Simulation summary

Formula	Symmetry	Functional	Result
potassium triniobate	Cmcm, no. 63	B3LYP	computed smallest direct band-gap energy E_g,dir 4.63 eV
C10H18O3	P-1	HSE06	computed smallest direct band-gap energy E_g,dir 6.82 eV; computed band-gap energy (incl. SOC) 6.76 eV